At the DFT (r2SCAN) level, MgVN2 [R-3m] (remark: other calculations of this phase find no net moment) shows a net magnetic moment of 0.97 μB per formula unit.
According to DFT (r2SCAN), Al2N3H3 [No. 36] has a magnetic moment of 0.00 μB/formula unit.
At the DFT (LDA) level, Ti2Pt6B [No. 225] (remark: another spin order may be lower) shows a net magnetic moment of 2.43 μB per formula unit.
At the AM05 level, Fe2Co6PdPtNi6 [No. 107] (remark: another spin order may be lower) shows a net moment per formula unit of 20.56 μB.
At the DFT (r2SCAN) level, HfIr3B [No. 221] shows a net magnetic moment of 0.00 μB per formula unit.
At the DFT (r2SCAN) level, HgCrSbO4 [Pnma] shows a total magnetic moment of 0.00 μB per formula unit.
At the DFT (LDA) level, CoNi3 [No. 44] shows a total magnetic moment of 3.55 μB/formula unit.
At the PBE+U level, Sr2Mn2VF12 [P-1] (remark: another spin order may be lower) shows a net magnetic moment of 11.00 μB per formula unit.
At the DFT (r2SCAN) level, BaIr2Si2 [No. 139] shows a total magnetic moment of 0.00 μB per formula unit.
At the r2SCAN+U level, NaCo3O6 [No. 63] shows a net moment per formula unit of 0.00 μB.
According to DFT (r2SCAN), K2HgSn [No. 63] has a total spin moment per formula unit of 0.00 μB.
According to r2SCAN+rVV10, K2LiAlCl6 [P-3m1] has a net moment of 0.00 μB/formula unit.
According to optB86b-vdW, NH4Br [P-43m] has a total magnetic moment of 0.00 μB per formula unit.
According to r2SCAN+rVV10, C4H12ORe [No. 15] has a magnetic moment per formula unit of 0.00 μB.
At the DFT (r2SCAN) level, Fe24PoS47 [No. 6] shows a total magnetic moment per formula unit of 0.00 μB.
According to r2SCAN+U, NiFeV4O12 [No. 5] has a magnetic moment of 6.00 μB/formula unit.
According to rVV10, YCuMnTe3 [No. 63] (remark: other calculations of this phase find no net moment) has a magnetic moment of 4.77 μB per formula unit.
At the r2SCAN+rVV10 level, fergusonite yttrium orthoniobate shows a magnetic moment per formula unit of 0.00 μB.
According to DFT (PBEsol), MgV2O4 [No. 160] (remark: not the ground state) has a net magnetic moment of 2.84 μB per formula unit.
According to PBEsol+U+SOC, BaSrMnWO6 [No. 216] (remark: other calculations of this phase find no net moment) has a magnetic moment of 5.00 μB/formula unit.
According to DFT (r2SCAN), MnNi3Te4 [P-43m] (remark: not the ground state) has a total magnetization of 2.98 μB per formula unit.
According to DFT (PBEsol), Zn2Al [P-3m1] has a total magnetization of 0.00 μB per formula unit.
According to DFT (PBEsol), Mn2CoNi [P4/mmm] has a total spin moment per formula unit of 8.65 μB.
According to DFT (r2SCAN), IrPd5Ni6 [No. 25] (remark: another spin order may be lower) has a total magnetization of 7.08 μB per formula unit.
According to DFT (r2SCAN), MgSc2Si2O8 [No. 14] has a total magnetic moment of 0.00 μB per formula unit.
At the DFT (PBE) level, Fe2Ru3Ni3 [No. 47] (remark: another spin order may be lower) shows a magnetic moment per formula unit of 6.27 μB.
According to DFT (PBEsol), Cu2Ga [No. 160] has a magnetic moment of 0.00 μB per formula unit.
According to WC, MnCoRhSn [No. 47] (remark: another spin order may be lower) has a total magnetic moment of 4.79 μB per formula unit.
According to revPBE, RuCo [No. 156] (remark: another spin order may be lower) has a net magnetic moment of 1.13 μB/formula unit.
According to WC, CoPtAgAl [No. 99] (remark: another spin order may be lower) has a magnetic moment per formula unit of 1.19 μB.
According to DFT (PBEsol), Hf3MoZr2C2N4 [No. 38] has a magnetic moment of 0.49 μB/formula unit.
At the DFT (PBEsol) level, Co3Cu [Pm-3m] shows a total magnetization per formula unit of 5.14 μB.